Simulation summary

When Sc₂NiP (Amm2) is calculated with r2SCAN meta-GGA, the interband contribution to ε2 at 3 eV is 10 and the interband contribution to ε2 at 5 eV is 9.3. When Nb6GaSb (Pm-3) is calculated with r2SCAN meta-GGA, the interband contribution to ε2 at 0.5 eV is 88, the interband contribution to ε2 at 0.75 eV is 56, the interband contribution to ε2 at 1 eV is 38, the interband contribution to ε2 at 1.25 eV is 40, the interband contribution to ε2 at 1.5 eV is 36 and the interband contribution to ε2 at 2 eV is 26.